Simulation summary

monoclinic Y₂CoF₈ [#12] | r²SCAN+U | bulk modulus B: 89 GPa
rhombohedral Ba₂TlVO₆ [#148], at the lattice parameters of Ba₂TlNbO₆ | r2SCAN meta-GGA | bulk modulus B: 100 GPa
trigonal BaPtSeO₆ [#149] | r2SCAN meta-GGA | bulk modulus B: 112 GPa
monoclinic Li₈Th₃ZrTe₁₂ [#3] | r2SCAN meta-GGA | bulk modulus B: 28 GPa